Crystal  Space group  Method  Result
UY2K3Te6  C2/m  r²SCAN+rVV10 shifted to the HSE06 gap  refractive index at 589 nm normal to the ab plane 2.38; n (E ∥ b, λ = 589 nm) 2.39; n_a(589 nm) 2.39
CuAgO2  I4_122  r²SCAN shifted to the HSE06 gap  refractive index at 589 nm (E ⊥ c) 3.69; refractive index n in the crystallographic c direction at λ = 589 nm 3.95
Te2BrCl  C2/m  r²SCAN+rVV10 shifted to the HSE06 gap  589 nm index of refraction with vibration direction nearly normal to (001) 3.34; index of refraction at 9° to the a-axis for a wavelength of 589 nm 4.38; n (E ∥ b, λ = 589 nm) 4.83
C5H7Cl2N5  Pnma  r²SCAN+rVV10 shifted to the HSE06 gap  n_a(589 nm) 2.00; n (E ∥ b, λ = 589 nm) 1.58; refractive index n in the crystallographic c direction at λ = 589 nm 1.97
Zn2(BO3)(OH)·H2O  P1  r²SCAN+rVV10 shifted to the HSE06 gap  principal refractive index at 589 nm (axis inclined 8° to c) 1.52; principal refractive index at 589 nm approximately along b* 1.57; index of refraction at 5° to the a-axis for a wavelength of 589 nm 1.59
URb3O4  Cmmm  r²SCAN+U shifted to the HSE06 gap  n_a(589 nm) 1.77; n (E ∥ b, λ = 589 nm) 1.90; refractive index n in the crystallographic c direction at λ = 589 nm 1.84
SmLa2Rb3Te6  C2/m  r²SCAN+rVV10 shifted to the HSE06 gap  refractive index at 589 nm normal to the ab plane 2.54; n (E ∥ b, λ = 589 nm) 2.80; n_a(589 nm) 2.80
C7H8Cl3N4ORe  P-1  r²SCAN+rVV10 shifted to the HSE06 gap  index of refraction at 33° to the a-axis for a wavelength of 589 nm 1.85; principal refractive index at 589 nm (axis inclined 43° to c) 1.92; real part of the refractive index at 589 nm with the electric field 16° off the b axis 1.98
PuCe2N4  Pbam  r²SCAN shifted to the HSE06 gap  n_a(589 nm) 3.35; n (E ∥ b, λ = 589 nm) 2.94; refractive index n in the crystallographic c direction at λ = 589 nm 3.05
Ag2PuF6  Immm  r²SCAN shifted to the HSE06 gap  n_a(589 nm) 1.71; n (E ∥ b, λ = 589 nm) 1.76; refractive index n in the crystallographic c direction at λ = 589 nm 1.80
C3H8N4O2  P2_1/c  r²SCAN+rVV10 shifted to the HSE06 gap  index of refraction at 33° to the a-axis for a wavelength of 589 nm 1.50; n (E ∥ b, λ = 589 nm) 1.77; principal refractive index at 589 nm (axis inclined 51° to c) 1.93
Nb3MnO6  C2/m  r²SCAN+U shifted to the HSE06 gap  n (E ∥ b, λ = 589 nm) 2.28; refractive index n in the crystallographic c direction at λ = 589 nm 2.39; index of refraction for 589 nm light polarized perpendicular to the bc-plane 2.94